Calculated properties

Co2HfGe2 (I4/mmm) was studied in PBEsol, where its volume of the unit cell (10 atoms) equals 140.0 Å³ and its volume per atom equals 14.00 Å³.